CsCl-type AgZn / r2SCAN with the RPA's correction / mean energy of a set of vacancies with the RPA's correction 0.65 eV